DFT-r2SCAN predicts that Ti4AgIn3 intermetallic in I4/mmm, #139 has a Ti 3d PDOS per atom integrated over occupied states of 2.9, an E_F-referenced center of mass of the occupied Ti 3d partial DOS of -1.53 eV, an Ag 4d PDOS per atom integrated over occupied states of 9.7, an E_F-referenced center of mass of the occupied Ag 4d partial DOS of -5.24 eV, an In 5s PDOS per atom integrated over occupied states of 1.1 and an E_F-referenced center of mass of the occupied In 5s partial DOS of -6.32 eV.
DFT-r2SCAN gives K2SiO3 in P21/c a K 3p PDOS per atom integrated over occupied states of 6.0, a mean energy of the filled potassium 3p states measured from the valence band edge of -11.84 eV, a Si 3p PDOS per atom integrated over occupied states of 0.9, a mean energy of the filled silicon 3p states measured from the valence band edge of -3.63 eV, an O 2p PDOS per atom integrated over occupied states of 5.2 and a mean energy of the filled oxygen 2p states measured from the valence band edge of -1.87 eV.
DFT-r2SCAN gives ScCu9Ga2 intermetallic in R-3m, #166 a Sc 3d PDOS per atom integrated over occupied states of 1.9, an E_F-referenced center of mass of the occupied Sc 3d partial DOS of -2.37 eV, a Cu 3d PDOS per atom integrated over occupied states of 9.7, an E_F-referenced center of mass of the occupied Cu 3d partial DOS of -3.23 eV, a Ga 4s PDOS per atom integrated over occupied states of 1.4 and an E_F-referenced center of mass of the occupied Ga 4s partial DOS of -6.13 eV.
r2SCAN+U predicts that the europium magnesium neptunium oxide Eu2MgNpO6 in C2/m, #12 has a Np 5f PDOS per atom integrated over occupied states of 3.6, an E_F-referenced center of mass of the occupied Np 5f partial DOS of -2.29 eV, an O 2p PDOS per atom integrated over occupied states of 4.8 and an E_F-referenced center of mass of the occupied O 2p partial DOS of -3.76 eV.
DFT-r2SCAN gives CaCuSn4 intermetallic in Cmcm, #63 a Cu 3d PDOS per atom integrated over occupied states of 9.7, an E_F-referenced center of mass of the occupied Cu 3d partial DOS of -3.64 eV, a Sn 5s PDOS per atom integrated over occupied states of 1.6, an E_F-referenced center of mass of the occupied Sn 5s partial DOS of -7.02 eV, a Sn 5p PDOS per atom integrated over occupied states of 2.8 and an E_F-referenced center of mass of the occupied Sn 5p partial DOS of -2.97 eV.
DFT-r2SCAN gives the barium palladium tin antimonide Ba2Pd6SnSb in C2/m, #12 a Sn 5p PDOS per atom integrated over occupied states of 2.9, an E_F-referenced center of mass of the occupied Sn 5p partial DOS of -2.86 eV, a Sb 5s PDOS per atom integrated over occupied states of 1.6, an E_F-referenced center of mass of the occupied Sb 5s partial DOS of -10.10 eV, a Sb 5p PDOS per atom integrated over occupied states of 3.8 and an E_F-referenced center of mass of the occupied Sb 5p partial DOS of -3.29 eV.
DFT-r2SCAN predicts that Hf3Co2Zn intermetallic in P4/mmm, #123 has a Hf 5d PDOS per atom integrated over occupied states of 3.3, an E_F-referenced center of mass of the occupied Hf 5d partial DOS of -2.31 eV, a Co 3d PDOS per atom integrated over occupied states of 7.7, an E_F-referenced center of mass of the occupied Co 3d partial DOS of -2.50 eV, a Zn 3d PDOS per atom integrated over occupied states of 9.9 and an E_F-referenced center of mass of the occupied Zn 3d partial DOS of -7.31 eV.
r2SCAN+rVV10 predicts that C13H13Br3O3 in P-1, #2 has a C 2p PDOS per atom integrated over occupied states of 2.7, a mean energy of the filled carbon 2p states measured from the valence band edge of -4.82 eV, a H 1s PDOS per atom integrated over occupied states of 0.7, a mean energy of the filled hydrogen 1s states measured from the valence band edge of -5.16 eV, an O 2p PDOS per atom integrated over occupied states of 4.5 and a mean energy of the filled oxygen 2p states measured from the valence band edge of -3.82 eV.
DFT-r2SCAN predicts that Y4N3S in R-3m, #166 has an Y 4d PDOS per atom integrated over occupied states of 1.6, an E_F-referenced center of mass of the occupied Y 4d partial DOS of -3.79 eV, a N 2p PDOS per atom integrated over occupied states of 4.2, an E_F-referenced center of mass of the occupied N 2p partial DOS of -3.72 eV, a S 3p PDOS per atom integrated over occupied states of 4.7 and an E_F-referenced center of mass of the occupied S 3p partial DOS of -5.04 eV.
DFT-r2SCAN predicts that AgTi2Se4 in P2/m has an Ag 4d PDOS per atom integrated over occupied states of 9.8, an E_F-referenced center of mass of the occupied Ag 4d partial DOS of -4.39 eV, a Ti 3d PDOS per atom integrated over occupied states of 2.7, an E_F-referenced center of mass of the occupied Ti 3d partial DOS of -2.95 eV, a Se 4p PDOS per atom integrated over occupied states of 4.6 and an E_F-referenced center of mass of the occupied Se 4p partial DOS of -3.56 eV.
DFT-r2SCAN predicts that the strontium gallium niobium oxide SrGaNbO5 in C2/c, #15 has a Ga 4s PDOS per atom integrated over occupied states of 0.5, a mean energy of the filled gallium 4s states measured from the valence band edge of -5.36 eV, a Ga 4p PDOS per atom integrated over occupied states of 0.8, a mean energy of the filled gallium 4p states measured from the valence band edge of -3.08 eV, a Nb 4d PDOS per atom integrated over occupied states of 2.5 and a mean energy of the filled niobium 4d states measured from the valence band edge of -3.38 eV.
r2SCAN+U gives AcAlNpO6 in P312 a Np 6d PDOS per atom integrated over occupied states of 1.6, a mean energy of the filled neptunium 6d states measured from the valence band edge of -3.59 eV, a Np 5f PDOS per atom integrated over occupied states of 3.5, a mean energy of the filled neptunium 5f states measured from the valence band edge of -1.57 eV, an O 2p PDOS per atom integrated over occupied states of 4.7 and a mean energy of the filled oxygen 2p states measured from the valence band edge of -2.38 eV.
r2SCAN+U gives CuTi(PO4)2 in P1, #1 a Cu 3d PDOS per atom integrated over occupied states of 9.1, a mean energy of the filled copper 3d states measured from the valence band edge of -3.78 eV, a Ti 3d PDOS per atom integrated over occupied states of 1.9, a mean energy of the filled titanium 3d states measured from the valence band edge of -4.64 eV, a P 3p PDOS per atom integrated over occupied states of 1.0 and a mean energy of the filled phosphorus 3p states measured from the valence band edge of -5.78 eV.
DFT-r2SCAN predicts that the zirconium gold antimonide Zr6AuSb2 in P-62m, #189 has a Sb 5p PDOS per atom integrated over occupied states of 3.6 and an E_F-referenced center of mass of the occupied Sb 5p partial DOS of -3.61 eV.
r2SCAN+rVV10 gives C8H15ClN2O in P-1, #2 a C 2p PDOS per atom integrated over occupied states of 2.8, a mean energy of the filled carbon 2p states measured from the valence band edge of -5.40 eV, a H 1s PDOS per atom integrated over occupied states of 0.7, a mean energy of the filled hydrogen 1s states measured from the valence band edge of -5.39 eV, an O 2p PDOS per atom integrated over occupied states of 4.3 and a mean energy of the filled oxygen 2p states measured from the valence band edge of -3.56 eV.
r2SCAN+U+rVV10 gives (NH4)2CrF5·6H2O in P-3c1, #165 a N 2p PDOS per atom integrated over occupied states of 4.3, a mean energy of the filled nitrogen 2p states measured from the valence band edge of -6.27 eV, a H 1s PDOS per atom integrated over occupied states of 0.4, a mean energy of the filled hydrogen 1s states measured from the valence band edge of -6.74 eV, a Cr 3d PDOS per atom integrated over occupied states of 4.0 and a mean energy of the filled chromium 3d states measured from the valence band edge of -1.79 eV.
DFT-r2SCAN gives Sc6AuIn3 intermetallic in P21/m, #11 a Sc 3d PDOS per atom integrated over occupied states of 1.9, an E_F-referenced center of mass of the occupied Sc 3d partial DOS of -1.47 eV, an Au 5d PDOS per atom integrated over occupied states of 9.5, an E_F-referenced center of mass of the occupied Au 5d partial DOS of -5.24 eV, an In 5s PDOS per atom integrated over occupied states of 1.2 and an E_F-referenced center of mass of the occupied In 5s partial DOS of -5.94 eV.
r2SCAN+rVV10 predicts that RbLaSiS4 in Pnma, #62 has a Rb 4p PDOS per atom integrated over occupied states of 6.0, a mean energy of the filled rubidium 4p states measured from the valence band edge of -9.91 eV, a La 5d PDOS per atom integrated over occupied states of 1.7, a La 4f PDOS per atom integrated over occupied states of 0.2, a mean energy of the filled lanthanum 4f states measured from the valence band edge of -1.21 eV and a Si 3p PDOS per atom integrated over occupied states of 2.2.
r2SCAN+rVV10 gives Fr4PoSe in P4/mmm, #123 a Po 6p PDOS per atom integrated over occupied states of 5.3, a mean energy of the filled polonium 6p states measured from the valence band edge of -0.34 eV, a Se 4p PDOS per atom integrated over occupied states of 5.4 and a mean energy of the filled selenium 4p states measured from the valence band edge of -0.39 eV.
DFT-r2SCAN predicts that NbWRhIr intermetallic in I-4m2, #119 has an Ir 5d PDOS per atom integrated over occupied states of 7.8 and an E_F-referenced center of mass of the occupied Ir 5d partial DOS of -3.42 eV.
r2SCAN+rVV10 predicts that the barium silver sulfide BaAg5S4 in P-1, #2 has an Ag 4d PDOS per atom integrated over occupied states of 9.8, an E_F-referenced center of mass of the occupied Ag 4d partial DOS of -3.67 eV, a Ba 5p PDOS per atom integrated over occupied states of 6.0, an E_F-referenced center of mass of the occupied Ba 5p partial DOS of -12.39 eV, a S 3p PDOS per atom integrated over occupied states of 5.0 and an E_F-referenced center of mass of the occupied S 3p partial DOS of -2.62 eV.
r2SCAN+rVV10 gives (NH3OH)C3H2O2N9 in P1 a C 2p PDOS per atom integrated over occupied states of 1.8, a mean energy of the filled carbon 2p states measured from the valence band edge of -6.51 eV, a H 1s PDOS per atom integrated over occupied states of 0.4, a mean energy of the filled hydrogen 1s states measured from the valence band edge of -8.06 eV, an O 2p PDOS per atom integrated over occupied states of 4.5 and a mean energy of the filled oxygen 2p states measured from the valence band edge of -4.04 eV.
r2SCAN+rVV10 gives C13H15Cl4NO4 in P21, #4 a N 2p PDOS per atom integrated over occupied states of 4.0, a mean energy of the filled nitrogen 2p states measured from the valence band edge of -6.75 eV, a Cl 3p PDOS per atom integrated over occupied states of 5.0 and a mean energy of the filled chlorine 3p states measured from the valence band edge of -3.07 eV.
r2SCAN+rVV10 gives the strontium lanthanum silver sulfide SrLaAgS3 in P21/m, #11 an Ag 4d PDOS per atom integrated over occupied states of 9.8, a mean energy of the filled silver 4d states measured from the valence band edge of -3.71 eV, a La 5d PDOS per atom integrated over occupied states of 1.8, a La 4f PDOS per atom integrated over occupied states of 0.2, a mean energy of the filled lanthanum 4f states measured from the valence band edge of -1.63 eV and a S 3p PDOS per atom integrated over occupied states of 5.0.
DFT-r2SCAN predicts that Nb2MnAl3 intermetallic in P63/mmc, #194 has a Nb 4d PDOS per atom integrated over occupied states of 4.3, an E_F-referenced center of mass of the occupied Nb 4d partial DOS of -1.93 eV, a Mn 3d PDOS per atom integrated over occupied states of 5.7, an E_F-referenced center of mass of the occupied Mn 3d partial DOS of -2.64 eV, an Al 3p PDOS per atom integrated over occupied states of 2.4 and an E_F-referenced center of mass of the occupied Al 3p partial DOS of -3.63 eV.
r2SCAN+rVV10 gives C24H28N4O14 in P1, #1 a C 2p PDOS per atom integrated over occupied states of 2.4, a mean energy of the filled carbon 2p states measured from the valence band edge of -6.17 eV, a H 1s PDOS per atom integrated over occupied states of 0.5, a mean energy of the filled hydrogen 1s states measured from the valence band edge of -7.06 eV, an O 2p PDOS per atom integrated over occupied states of 4.6 and a mean energy of the filled oxygen 2p states measured from the valence band edge of -4.71 eV.
r2SCAN+rVV10 gives C13H16O4S in P21, #4 a C 2p PDOS per atom integrated over occupied states of 2.9, a mean energy of the filled carbon 2p states measured from the valence band edge of -4.38 eV, a H 1s PDOS per atom integrated over occupied states of 0.7, a mean energy of the filled hydrogen 1s states measured from the valence band edge of -5.29 eV, an O 2p PDOS per atom integrated over occupied states of 4.6 and a mean energy of the filled oxygen 2p states measured from the valence band edge of -3.14 eV.
r2SCAN+U gives LiFe(PO4)(OH) in P-1 a Fe 3d PDOS per atom integrated over occupied states of 5.6, a mean energy of the filled iron 3d states measured from the valence band edge of -5.63 eV, a H 1s PDOS per atom integrated over occupied states of 0.3, a mean energy of the filled hydrogen 1s states measured from the valence band edge of -5.67 eV, a P 3p PDOS per atom integrated over occupied states of 1.0 and a mean energy of the filled phosphorus 3p states measured from the valence band edge of -5.08 eV.
r2SCAN+rVV10 gives the potassium thallium gadolinium iodide K2TlGdI6 in C2, #5 a Gd 4f PDOS per atom integrated over occupied states of 7.1, a mean energy of the filled gadolinium 4f states measured from the valence band edge of -4.54 eV, an I 5p PDOS per atom integrated over occupied states of 5.4 and a mean energy of the filled iodine 5p states measured from the valence band edge of -1.14 eV.
DFT-r2SCAN gives Ba3InSi in C2/m a Ba 5p PDOS per atom integrated over occupied states of 6.0, an E_F-referenced center of mass of the occupied Ba 5p partial DOS of -14.26 eV, an In 5s PDOS per atom integrated over occupied states of 1.7, an E_F-referenced center of mass of the occupied In 5s partial DOS of -4.90 eV, an In 5p PDOS per atom integrated over occupied states of 3.0 and an E_F-referenced center of mass of the occupied In 5p partial DOS of -0.80 eV.
DFT-r2SCAN predicts that Ba2LaTaO6 in Fm-3m has a Ba 5p PDOS per atom integrated over occupied states of 5.9, a mean energy of the filled barium 5p states measured from the valence band edge of -11.28 eV, a La 5d PDOS per atom integrated over occupied states of 1.4, a mean energy of the filled lanthanum 5d states measured from the valence band edge of -2.27 eV, a La 4f PDOS per atom integrated over occupied states of 0.3 and a mean energy of the filled lanthanum 4f states measured from the valence band edge of -1.18 eV.
r2SCAN+rVV10 gives the sodium bismuth protactinium selenide Na2Bi2PaSe6 in C2/m, #12 a Se 4p PDOS per atom integrated over occupied states of 4.6 and a mean energy of the filled selenium 4p states measured from the valence band edge of -3.11 eV.